Compound & Space group & Functional & Result \\
\hline
La4PtAg2In & R-3m & r²SCAN & silver 4d occupation number per atom 9.7; centroid of the occupied Ag 4d PDOS (EF = 0) -5.09 eV; indium 5s occupation number per atom 1.2; centroid of the occupied In 5s PDOS (EF = 0) -5.37 eV; indium 5p occupation number per atom 2.2; centroid of the occupied In 5p PDOS (EF = 0) -1.38 eV \\
antiperovskite CCe3In & - & r²SCAN & indium 5p occupation number per atom 2.2; centroid of the occupied In 5p PDOS (EF = 0) -1.08 eV; carbon 2p occupation number per atom 3.0; centroid of the occupied C 2p PDOS (EF = 0) -2.07 eV \\
triclinic Hf2MoO6 & P-1 & r2SCAN+U & hafnium 5d occupation number per atom 1.7; VBM-referenced center of mass of the occupied Hf 5d partial DOS -4.88 eV; molybdenum 4d occupation number per atom 3.7; VBM-referenced center of mass of the occupied Mo 4d partial DOS -3.60 eV; oxygen 2p occupation number per atom 4.9; VBM-referenced center of mass of the occupied O 2p partial DOS -3.85 eV \\
cubic Ba2MnO6Po & Fm-3m & r2SCAN+U & barium 5p occupation number per atom 5.9; VBM-referenced center of mass of the occupied Ba 5p partial DOS -11.41 eV; manganese 3d occupation number per atom 4.8; VBM-referenced center of mass of the occupied Mn 3d partial DOS -4.20 eV; polonium 6p occupation number per atom 1.6; VBM-referenced center of mass of the occupied Po 6p partial DOS -5.64 eV \\
Rb2LaCeTe4 & P2/m & r2SCAN+rVV10 & rubidium 4p occupation number per atom 6.0; VBM-referenced center of mass of the occupied Rb 4p partial DOS -11.50 eV; lanthanum 5d occupation number per atom 1.8; lanthanum 4f occupation number per atom 0.2; VBM-referenced center of mass of the occupied La 4f partial DOS -1.45 eV; cerium 5d occupation number per atom 1.7 \\
hexagonal Gd7Rh3 & P6_3mc & r²SCAN & gadolinium 5d occupation number per atom 2.1; centroid of the occupied Gd 5d PDOS (EF = 0) -1.76 eV; gadolinium 4f occupation number per atom 7.0; centroid of the occupied Gd 4f PDOS (EF = 0) -5.39 eV; rhodium 4d occupation number per atom 8.4; centroid of the occupied Rh 4d PDOS (EF = 0) -2.57 eV \\
Sc2Ni2Bi & P4/mbm & r²SCAN & scandium 3d occupation number per atom 2.0; centroid of the occupied Sc 3d PDOS (EF = 0) -2.11 eV; nickel 3d occupation number per atom 8.9; centroid of the occupied Ni 3d PDOS (EF = 0) -1.85 eV; bismuth 6s occupation number per atom 1.7; centroid of the occupied Bi 6s PDOS (EF = 0) -11.76 eV \\
monoclinic As4NiPd3Ti3 & Pm & r²SCAN & arsenic 4s occupation number per atom 1.6; centroid of the occupied As 4s PDOS (EF = 0) -12.16 eV; arsenic 4p occupation number per atom 3.8; centroid of the occupied As 4p PDOS (EF = 0) -4.27 eV \\
monoclinic C16H16BrNO4 & Cc & r2SCAN+rVV10 & carbon 2p occupation number per atom 2.7; VBM-referenced center of mass of the occupied C 2p partial DOS -5.17 eV; hydrogen 1s occupation number per atom 0.7; VBM-referenced center of mass of the occupied H 1s partial DOS -5.63 eV; oxygen 2p occupation number per atom 4.3; VBM-referenced center of mass of the occupied O 2p partial DOS -4.13 eV \\
ScNbAs & Pnma & r²SCAN & arsenic 4p occupation number per atom 3.8; centroid of the occupied As 4p PDOS (EF = 0) -3.96 eV \\
orthorhombic N6Ti4Zr & Cmcm & r²SCAN & zirconium 4d occupation number per atom 2.1; centroid of the occupied Zr 4d PDOS (EF = 0) -4.67 eV; titanium 3d occupation number per atom 2.3; centroid of the occupied Ti 3d PDOS (EF = 0) -4.32 eV; nitrogen 2p occupation number per atom 4.2; centroid of the occupied N 2p PDOS (EF = 0) -4.60 eV \\
Zr8Cu & I4/mmm & r²SCAN & zirconium 4d occupation number per atom 3.1; centroid of the occupied Zr 4d PDOS (EF = 0) -1.37 eV; copper 3d occupation number per atom 9.7; centroid of the occupied Cu 3d PDOS (EF = 0) -2.76 eV \\